Crystal  Functional  Interface energy [J/m²]
HfGa$_2$/Ge(001) interface  r²SCAN  0.74
Zr$_6$FeAl$_2$/SiGe(001) interface  r²SCAN  -0.77
W/ZnSe(001) interface  r²SCAN  2.15
ScCu2Ga on InAlP2(001)  r²SCAN  0.03
CrP$_2$/GaN(0001) interface  r²SCAN  1.71
Sc/Cd$_2$SeTe(001) interface  r²SCAN  -2.13
Cr/InAlAs$_2$(001) interface  r²SCAN  1.65
ScZn$_{12}$/α-Ga$_2$O$_3$(0001) interface  r²SCAN  -2.85